CuC₃N₇H₄ (No. 2) by r2SCAN+rVV10 → volume of the unit cell 325.5 Å³, number of atoms in the cell 30
Sc₃SiTe₂ (No. 12) by r2SCAN+rVV10 → cell volume (Z = 4) 567.6 Å³, volume per atom 23.65 Å³
ZnTe by PET-OMat-S (machine-learned potential) → unit-cell volume (Z = 4) 236.3 Å³
ZrTiO₄Br₄ (No. 5) by r2SCAN+D3(BJ) → conventional cell volume 445.7 Å³, number of formula units Z 2